Calculations on monoclinic Li3MnAsO6 in C2, No. 5 with r2SCAN+U yield a hull distance of 60 meV/atom and a ρ of 4.10 g cm⁻³.
With r2SCAN+rVV10, we obtain for rhombohedral RbNa2PuBr6 in R3, No. 146 a hull distance of 47 meV/atom, an E_coh of 3.44 eV per atom, a ρ of 4.22 g cm⁻³ and a formation energy per atom including spin-orbit coupling of -1.858 eV per atom.
With r2SCAN+U, we obtain for tetragonal Sr2MnSbO6 in I4/m, No. 87 a hull distance of 0.0 meV/atom, a ρ of 5.95 g cm⁻³ and a formation energy per atom including spin-orbit coupling of -2.530 eV per atom.
Calculations on orthorhombic CsPtO2 in Cmcm, No. 63 with r2SCAN+rVV10 yield a hull distance of 42 meV/atom, an E_coh of 4.21 eV per atom, a ρ of 6.28 g cm⁻³ and a formation energy per atom including spin-orbit coupling of -1.069 eV per atom.
Calculations on trigonal Fr2AmF6 in P-3m1, No. 164 with r²SCAN yield a hull distance of 0.0 meV/atom, a ρ of 6.82 g cm⁻³ and a formation energy per atom including spin-orbit coupling of -3.391 eV per atom.
Calculations on triclinic RbBiCuBr6 in P1, No. 1 with r2SCAN+rVV10 yield a hull distance of 57 meV/atom, an E_coh of 2.74 eV per atom, a ρ of 4.44 g cm⁻³ and a formation energy per atom including spin-orbit coupling of -0.874 eV per atom.
With r²SCAN, we obtain for trigonal NaRaRhF6 in P312, No. 149 a hull distance of 0.0 meV/atom, an E_coh of 4.34 eV per atom, a ρ of 4.95 g cm⁻³ and a formation energy per atom including spin-orbit coupling of -2.873 eV per atom.
Calculations on monoclinic Pb2CdNpO6 in P21/c, No. 14 with r2SCAN+U yield a hull distance of 7 meV/atom and a ρ of 9.35 g cm⁻³.
With r²SCAN, we obtain for CuGa5S8 in P-42m a hull distance of 6 meV/atom, an E_coh of 3.76 eV per atom and a ρ of 3.85 g cm⁻³.
With r2SCAN+U, we obtain for orthorhombic Cr(Se2O5)(HSeO3) in Pnma, No. 62 a hull distance of 8 meV/atom and a ρ of 3.66 g cm⁻³.
Calculations on GaHCl2 in C2/c with r2SCAN+rVV10 yield a hull distance of 23 meV/atom, an E_coh of 2.92 eV per atom and a ρ of 2.71 g cm⁻³.
With r²SCAN, we obtain for orthorhombic Li7AuN2 in Cmmm, No. 65 a hull distance of 15 meV/atom, an E_coh of 2.85 eV per atom, a ρ of 3.56 g cm⁻³ and a formation energy per atom including spin-orbit coupling of -0.439 eV per atom.
With r2SCAN+rVV10, we obtain for hexagonal Rb2NaP in P63/mmc, No. 194 a hull distance of 0.0 meV/atom, an E_coh of 1.96 eV per atom and a ρ of 2.82 g cm⁻³.
Calculations on monoclinic Na2MgSn2S6 in C2/m, No. 12 with r²SCAN yield a hull distance of 0.0 meV/atom, an E_coh of 3.58 eV per atom, a ρ of 3.40 g cm⁻³ and a formation energy per atom including spin-orbit coupling of -1.017 eV per atom.
With r²SCAN, we obtain for Sr2Zn2O2TeSe in P3m1 a hull distance of 13 meV/atom, an E_coh of 4.04 eV per atom, a ρ of 5.13 g cm⁻³ and a formation energy per atom including spin-orbit coupling of -1.906 eV per atom.
Calculations on monoclinic CaBi2O4 in C2/c, No. 15 with r²SCAN yield a hull distance of 0.0 meV/atom, an E_coh of 4.45 eV per atom, a ρ of 7.01 g cm⁻³ and a formation energy per atom including spin-orbit coupling of -1.765 eV per atom.
With r2SCAN+U, we obtain for monoclinic Ag6CuF8 in C2/m, No. 12 a hull distance of 46 meV/atom and a ρ of 6.72 g cm⁻³.
Calculations on triclinic C17H17BrClNO3 in P-1, No. 2 with r2SCAN+rVV10 yield a hull distance of 232 meV/atom, an E_coh of 4.86 eV per atom and a ρ of 1.66 g cm⁻³.
Measurements on Pb10ZnCr6Si2O32F2 (P-1) find a density of 6.42 g/cm³ (hemihedrite, single crystal, directly measured). With r²SCAN, we obtain for hemihedrite (Pb10ZnCr6Si2O32F2) a hull distance of 4 meV/atom, an E_coh of 4.78 eV per atom, a ρ of 6.44 g cm⁻³ and a formation energy per atom including spin-orbit coupling of -1.839 eV per atom.
With r²SCAN, we obtain for GaBF4 in I-42m a hull distance of 29 meV/atom, an E_coh of 4.71 eV per atom and a ρ of 2.83 g cm⁻³.
With r²SCAN, we obtain for trigonal KNaCu2Se2 in P-3m1, No. 164 a hull distance of 31 meV/atom, an E_coh of 3.24 eV per atom and a ρ of 4.38 g cm⁻³.
Calculations on tetragonal CsK2TcO4 in I-42m, No. 121 with r²SCAN yield a hull distance of 0.0 meV/atom, an E_coh of 4.24 eV per atom and a ρ of 3.68 g cm⁻³.
Experiment gives KNO2 (Cm) a density of 1.915 g/cm³ (monoclinic). With r²SCAN, we obtain for monoclinic KNO2 in Cm, No. 8 a hull distance of 16 meV/atom, an E_coh of 3.81 eV per atom and a ρ of 1.95 g cm⁻³.
With r2SCAN+rVV10, we obtain for tetragonal NaGaBr2 in P4/mmm, No. 123 a hull distance of 119 meV/atom, an E_coh of 2.90 eV per atom and a ρ of 3.75 g cm⁻³.
Calculations on monoclinic C14H14ClN3O2 in P21, No. 4 with r2SCAN+rVV10 yield a hull distance of 278 meV/atom, an E_coh of 4.89 eV per atom and a ρ of 1.49 g cm⁻³.
With r2SCAN+U, we obtain for monoclinic CaNi2PaO6 in P21, No. 4 a hull distance of 218 meV/atom, a ρ of 6.33 g cm⁻³ and a formation energy per atom including spin-orbit coupling of -2.420 eV per atom.
With r2SCAN+rVV10, we obtain for C7H9N in C2/c a hull distance of 128 meV/atom, an E_coh of 4.76 eV per atom and a ρ of 1.21 g cm⁻³.
With r2SCAN+rVV10, we obtain for monoclinic Rb3Dy2TmS6 in C2/m, No. 12 (remark: 4f levels left out) a hull distance of 0.0 meV/atom and a ρ of 4.91 g cm⁻³.
With r2SCAN+rVV10, we obtain for tetragonal K3Ge2I7 in I4/mmm, No. 139 a hull distance of 61 meV/atom, an E_coh of 2.70 eV per atom, a ρ of 3.89 g cm⁻³ and a formation energy per atom including spin-orbit coupling of -0.929 eV per atom.
In the lab, K2CuP4O12 (Cc) shows a density of 2.91 g/cm³ (single crystal, X-ray diffraction). Calculations on monoclinic K2CuP4O12 in Cc, No. 9 with r²SCAN yield a hull distance of 0.0 meV/atom, an E_coh of 5.04 eV per atom and a ρ of 2.92 g cm⁻³.
When CdGa2Se4 (I-4) is measured, the density is 5.32 g/cm³ (defect chalcopyrite). Calculations on defect chalcopyrite CdGa2Se4 in I-4, No. 82 with r2SCAN+rVV10 yield a hull distance of 0.0 meV/atom, an E_coh of 3.33 eV per atom and a ρ of 5.28 g cm⁻³.
Calculations on triclinic KHg2InF8 in P-1, No. 2 with r²SCAN yield a hull distance of 47 meV/atom, an E_coh of 3.16 eV per atom, a ρ of 6.54 g cm⁻³ and a formation energy per atom including spin-orbit coupling of -2.219 eV per atom.